Calculated properties

Mn7F16 [R-3]
functional: r2SCAN+U
net moment: 0.00 μB per formula unit

ScMnS3 [Pnma, No. 62]
functional: GGA-PBEsol
remark: another spin order may be lower
total spin moment per formula unit: 3.60 μB

Fe2Pd [P-3m1, No. 164]
functional: PBEsol+SOC
remark: another spin order may be lower
net magnetic moment: 5.94 μB/formula unit

LuCu2BS4 [I-42m, No. 121]
functional: r²SCAN
total spin moment: 0.00 μB per formula unit

PbBr6 [I4/mmm, No. 139]
functional: r²SCAN
net magnetic moment per formula unit: 0.00 μB

PaNb7B8O32 [I-42m, No. 121]
functional: r2SCANh
net moment: 0.00 μB/formula unit

MnPt7Si2 [I4/mmm, No. 139]
functional: GGA-PBEsol
remark: not the ground state
total magnetic moment: 4.2 μB per formula unit

HgGaGeSi4As3 [P1]
functional: r2SCAN+rVV10
total spin moment per formula unit: 0.00 μB

Y9C [P6_3/mcm, No. 193]
functional: r²SCAN
total spin moment: 0.00 μB per formula unit

CaNi4O8 [R-3m, No. 166]
functional: PBEsol+SOC
remark: other calculations of this phase find no net moment
magnetic moment: 1.80 μB per formula unit

K4ScCr2F12 [Imma]
functional: r2SCAN+U
magnetic moment per formula unit: 0.00 μB

Ba2CaRuO6 [I4/m, No. 87]
functional: mBEEF
remark: not the ground state
total magnetic moment per formula unit: 2.0 μB

CsCl-type HfRu
functional: rev-vdW-DF2
total spin moment: 0.00 μB/formula unit

L12 Pd3Fe
functional: GGA-PBE
magnetic moment: 4.30 μB per formula unit

Cs2NaAlCl6 [Fm-3m, No. 225]
functional: GGA-PBEsol
magnetic moment per formula unit: 0.00 μB

Sc3Co2Ni7 [R-3m, No. 166]
functional: r²SCAN
total magnetic moment: 4.48 μB per formula unit

MnIrPtAu [Pmmm, No. 47]
functional: GGA-PBEsol
total spin moment per formula unit: 0.00 μB

Sr2MnZn2As2O2 [I4/mmm, No. 139]
functional: r²SCAN
net moment per formula unit: 0.00 μB

YFe3Al2 [Cmmm]
functional: r²SCAN
total spin moment per formula unit: 7.11 μB

UAu2Ga2 [I4/mmm]
functional: GGA-PBE
total magnetic moment: 0.00 μB/formula unit

Nd2CoRuSi2 [P-4m2, No. 115]
functional: r²SCAN
remark: 4f moments left out
total spin moment: 0.00 μB per formula unit

Hf2TiRe [Fm-3m, No. 225]
functional: r2SCAN+rVV10
net magnetic moment: 2.22 μB per formula unit

NbW4 [C2/m, No. 12]
functional: r²SCAN
magnetic moment per formula unit: 0.00 μB

CdZn7Se8 [F-43m, No. 216]
functional: r²SCAN
net moment: 0.00 μB/formula unit